compound  symmetry  method  cell volume (24 atoms) [Å³]  volume per atom [Å³]
scheelite-type NaTcO4  I4_1/a  SevenNet-0 (machine-learned potential)  354.6  14.77